DFT results

compound, space group, method, result
Ag3InTiSe4, P-43m, r²SCAN+rVV10 shifted to the HSE06 gap, 589 nm absorption coefficient due to k-conserving transitions 0.00 per μm; theoretical maximum power conversion efficiency of a 0.5 μm thick solar cell from direct absorption 11.7 %
Sr2MnAmO6, Fm-3m, r²SCAN+U shifted to the HSE06 gap, 589 nm absorption coefficient due to k-conserving transitions 0.00 per μm; theoretical maximum power conversion efficiency of a 0.5 μm thick solar cell from direct absorption 5.4 %
CrAl, Fd-3m, r²SCAN shifted to the HSE06 gap, 589 nm absorption coefficient due to k-conserving transitions 80 per μm; theoretical maximum power conversion efficiency of a 0.5 μm thick solar cell from direct absorption 0.2 %
antifluorite N2H8ReBr6, -, r²SCAN+rVV10 shifted to the HSE06 gap, 589 nm absorption coefficient due to k-conserving transitions 0.00 per μm; theoretical maximum power conversion efficiency of a 0.5 μm thick solar cell from direct absorption 3.5 %
A-site-ordered perovskite Fe4Cu3LuO12, -, r²SCAN+U shifted to the HSE06 gap, 589 nm absorption coefficient due to k-conserving transitions 4.0 per μm; theoretical maximum power conversion efficiency of a 0.5 μm thick solar cell from direct absorption 21.7 %
cubic Mg2Ge, -, r²SCAN shifted to the HSE06 gap, 589 nm absorption coefficient due to k-conserving transitions 2.4 per μm; theoretical maximum power conversion efficiency of a 0.5 μm thick solar cell from direct absorption 3.7 %
UTlBr4, "C2/c, monoclinic", r²SCAN+U shifted to the HSE06 gap, 589 nm absorption coefficient due to k-conserving transitions 1.3 per μm
CaNaAs, "F-43m, cubic", r²SCAN+rVV10 shifted to the HSE06 gap, 589 nm absorption coefficient due to k-conserving transitions 0.00 per μm; theoretical maximum power conversion efficiency of a 0.5 μm thick solar cell from direct absorption 13.4 %
PuNaCl6, "Fm-3m, cubic", r²SCAN+rVV10 shifted to the HSE06 gap, 589 nm absorption coefficient due to k-conserving transitions 1.2 per μm; theoretical maximum power conversion efficiency of a 0.5 μm thick solar cell from direct absorption 19.8 %
CuAlCr4Se8, F-43m, r²SCAN shifted to the HSE06 gap, 589 nm absorption coefficient due to k-conserving transitions 16 per μm; theoretical maximum power conversion efficiency of a 0.5 μm thick solar cell from direct absorption 20.5 %
MnY2Se4, "Fd-3m, cubic", r²SCAN+rVV10 shifted to the HSE06 gap, 589 nm absorption coefficient due to k-conserving transitions 0.25 per μm; theoretical maximum power conversion efficiency of a 0.5 μm thick solar cell from direct absorption 10.3 %
N2H8PdBr6, "Fm-3m, cubic", r²SCAN+rVV10 shifted to the HSE06 gap, 589 nm absorption coefficient due to k-conserving transitions 11 per μm; theoretical maximum power conversion efficiency of a 0.5 μm thick solar cell from direct absorption 15.4 %
FrPoF6, R-3m, r²SCAN shifted to the HSE06 gap, 589 nm absorption coefficient due to k-conserving transitions 0.00 per μm